Formula	Space group	System	Functional	Result
TaNbCo3Al3	No. 99	+2% biaxial strain parallel to (001)	DFT (PBEsol)	electronic DOS in a window of about ±0.2 eV centered on the Fermi energy 0.835 states/eV per atom; ΔE vs. the undeformed cell 6.023 meV per atom; average in-plane stress (tensile positive) 3.805 GPa
Sr2Mn4Si3Ge	Amm2	at 4 GPa	HSE06 hybrid DFT	electronic DOS in a window of about ±0.2 eV centered on the Fermi energy 0.391 states/eV per atom; spin polarisation of the electronic states near the Fermi level 3.66 %; largest atomic spin magnetic moment 3.553 μB